Ga₂Cu₂Sc₂La (R-3m)
functional: r2SCAN meta-GGA
Fermi-level DOS projected onto La 5d orbitals (per eV per La atom): 0.51
Fermi-level DOS projected onto La 4f orbitals (per eV per La atom): 0.057
Fermi-level DOS projected onto Sc 3d orbitals (per eV per Sc atom): 0.49
Fermi-level DOS projected onto Cu 3d orbitals (per eV per Cu atom): 0.075
Fermi-level DOS projected onto Ga 4s orbitals (per eV per Ga atom): 0.012
Fermi-level DOS projected onto Ga 4p orbitals (per eV per Ga atom): 0.21

TiHfCSe (R3m)
functional: r2SCAN meta-GGA
Fermi-level DOS projected onto Hf 5d orbitals (per eV per Hf atom): 0.19
Fermi-level DOS projected onto Ti 3d orbitals (per eV per Ti atom): 0.30
Fermi-level DOS projected onto C 2p orbitals (per eV per C atom): 0.026
Fermi-level DOS projected onto Se 4p orbitals (per eV per Se atom): 0.017

InPd₇As₂Te₂ (I4/mmm)
functional: r2SCAN meta-GGA
Fermi-level DOS projected onto Pd 4d orbitals (per eV per Pd atom): 0.15
Fermi-level DOS projected onto In 5s orbitals (per eV per In atom): 0.072
Fermi-level DOS projected onto In 5p orbitals (per eV per In atom): 0.18
Fermi-level DOS projected onto As 4s orbitals (per eV per As atom): 0.016
Fermi-level DOS projected onto As 4p orbitals (per eV per As atom): 0.34
Fermi-level DOS projected onto Te 5s orbitals (per eV per Te atom): 0.020

In₄Mg₄Ca₅ (I4/m)
functional: r2SCAN meta-GGA
Fermi-level DOS projected onto Ca 3d orbitals (per eV per Ca atom): 0.46
Fermi-level DOS projected onto In 5s orbitals (per eV per In atom): 0.016
Fermi-level DOS projected onto In 5p orbitals (per eV per In atom): 1.01

Ca6MgAu2 (Immm)
functional: r2SCAN meta-GGA
Fermi-level DOS projected onto Ca 3d orbitals (per eV per Ca atom): 0.64
Fermi-level DOS projected onto Au 5d orbitals (per eV per Au atom): 0.035

VTi₅Sb₂ (P-4m2)
functional: r2SCAN meta-GGA
Fermi-level DOS projected onto Ti 3d orbitals (per eV per Ti atom): 1.31
Fermi-level DOS projected onto V 3d orbitals (per eV per V atom): 0.87
Fermi-level DOS projected onto Sb 5s orbitals (per eV per Sb atom): 0.015
Fermi-level DOS projected onto Sb 5p orbitals (per eV per Sb atom): 0.11

Sn₄CuIr₃Sr₂ (P-4m2)
functional: r2SCAN meta-GGA
Fermi-level DOS projected onto Sr 4d orbitals (per eV per Sr atom): 0.50
Fermi-level DOS projected onto Ir 5d orbitals (per eV per Ir atom): 0.75
Fermi-level DOS projected onto Cu 3d orbitals (per eV per Cu atom): 0.12
Fermi-level DOS projected onto Sn 5s orbitals (per eV per Sn atom): 0.052
Fermi-level DOS projected onto Sn 5p orbitals (per eV per Sn atom): 0.47

Ni₈La₁₆O₃₃ (I-4)
functional: r2SCAN+U
Fermi-level DOS projected onto La 5d orbitals (per eV per La atom): 0.002
Fermi-level DOS projected onto La 4f orbitals (per eV per La atom): 0.001
Fermi-level DOS projected onto Ni 3d orbitals (per eV per Ni atom): 0.093
Fermi-level DOS projected onto O 2p orbitals (per eV per O atom): 0.045

Zn₃PtPd₂ (P4/mmm)
functional: r2SCAN meta-GGA
Fermi-level DOS projected onto Pd 4d orbitals (per eV per Pd atom): 0.10
Fermi-level DOS projected onto Pt 5d orbitals (per eV per Pt atom): 0.11
Fermi-level DOS projected onto Zn 3d orbitals (per eV per Zn atom): 0.007

La10Ge3Bi3 (P-62m)
functional: r2SCAN meta-GGA
Fermi-level DOS projected onto La 5d orbitals (per eV per La atom): 0.79
Fermi-level DOS projected onto La 4f orbitals (per eV per La atom): 0.068
Fermi-level DOS projected onto Ge 4s orbitals (per eV per Ge atom): 0.008
Fermi-level DOS projected onto Ge 4p orbitals (per eV per Ge atom): 0.16
Fermi-level DOS projected onto Bi 6s orbitals (per eV per Bi atom): 0.009
Fermi-level DOS projected onto Bi 6p orbitals (per eV per Bi atom): 0.11

TiZr₄Hf₂Sc (P4/mmm)
functional: r2SCAN meta-GGA
Fermi-level DOS projected onto Sc 3d orbitals (per eV per Sc atom): 1.04
Fermi-level DOS projected onto Hf 5d orbitals (per eV per Hf atom): 1.09
Fermi-level DOS projected onto Zr 4d orbitals (per eV per Zr atom): 1.31
Fermi-level DOS projected onto Ti 3d orbitals (per eV per Ti atom): 1.69

PdFeNi₂O₆ (R3)
functional: r2SCAN+U
Fermi-level DOS projected onto Ni 3d orbitals (per eV per Ni atom): 0.20
Fermi-level DOS projected onto Fe 3d orbitals (per eV per Fe atom): 0.069
Fermi-level DOS projected onto Pd 4d orbitals (per eV per Pd atom): 0.23
Fermi-level DOS projected onto O 2p orbitals (per eV per O atom): 0.22